{"compound": "W3MoS7Se", "space_group": "P3m1", "method": "LDA", "volume of the unit cell (12 atoms) [Å³]": 209.5}
{"compound": "Li2Ta3Nb3O16", "space_group": "C2", "method": "r2SCAN", "volume of the unit cell [Å³]": 550.1, "number of atoms in the cell": 48}
{"compound": "Mo8Rh4AlNi3", "space_group": "I4/mmm", "method": "PBEsol", "volume of the unit cell [Å³]": 441.5, "number of formula units Z": 2}
{"compound": "CsFe2O4", "space_group": "P-1", "method": "r2SCAN+U", "volume of the unit cell [Å³]": 216.4, "number of atoms in the cell": 14}
{"compound": "In3O4", "space_group": "C2/m", "method": "r2SCAN", "volume of the unit cell [Å³]": 491.1, "number of atoms in the cell": 28, "volume per atom [Å³]": 17.54}
{"compound": "In4B2As3P3", "space_group": "P1", "method": "PBEsol", "volume of the unit cell (Z = 1) [Å³]": 253.9, "volume per atom [Å³]": 21.16}
{"compound": "GaAlP2", "space_group": "P-4m2", "method": "PBE", "volume of the unit cell [Å³]": 83.54, "number of formula units Z": 1}
{"compound": "Na2ZnGeO4", "space_group": "C2221", "method": "PBE+D3", "volume of the unit cell [Å³]": 437.1, "number of atoms in the cell": 32}
{"compound": "Mg3ZnSe4", "space_group": "P-43m", "method": "r2SCAN", "volume of the unit cell [Å³]": 203.1, "number of formula units Z": 1, "volume per atom [Å³]": 25.39}
{"compound": "CdScS2", "space_group": "R-3m", "method": "LDA", "volume of the unit cell (hexagonal axes, 12 atoms) [Å³]": 228.8, "volume per atom [Å³]": 19.06}
{"compound": "Sc2Ge5", "space_group": "Cmcm", "method": "r2SCAN", "volume of the unit cell (Z = 8) [Å³]": 1123}
{"compound": "Th4CmO10", "space_group": "I4/mmm", "method": "r2SCAN", "volume of the unit cell (30 atoms) [Å³]": 430.8}